| Crystal | Symmetry | System | Functional | Surface energy [J/m²] |
|---|---|---|---|---|
| Ti3LiO6(10-3) surface | C2/m, No. 12 | - | r2SCAN meta-GGA | 0.83 |
| W7TaSe16(0001) surface | P-6m2, No. 187 | - | r²SCAN+rVV10 | 0.20 |
| MnP-type RhSb(101) surface | - | - | r2SCAN meta-GGA | 0.97 |
| GaTaO4 | Pnc2 | (210) surface | r2SCAN meta-GGA | 1.82 |